r2SCAN+rVV10 run on rhombohedral Li2TcI6 in R-3, #148 finished: formation energy relative to the convex hull = 0.0 meV/atom, cohesive energy = 2.81 eV per atom, volumetric mass density = 5.00 g/cm³, ΔHf (incl. SOC) = -0.734 eV per atom
r2SCAN+rVV10 run on P-6m2 WN(10-10) on P21/m Nb2Se3(10-1) finished: W_sep = 0.46 J/m^2, shortest nearest-neighbor distance across the interface = 3.11 Å, work function difference (film minus the substrate) = 0.18 eV
PBEsol run on monoclinic Sn2SiGe5 in Cm, #8, +3% biaxial strain in (001), no Poisson relaxation finished: calculated band gap Eg = 0.00 eV
HSE06 run on ScAgSn in Amm2 finished: DOS within ~0.4 eV of EF = 0.454 states/eV per atom, largest normal-mode wavenumber at the simulation cell's Brillouin-zone center = 225.1 cm⁻¹